Computed values

Q: What does SG4 give for NiZnGe (P4/nmm)?
A: The lowest Γ-point phonon frequency excluding acoustic modes (imaginary reported as negative) is 97.22 cm^-1.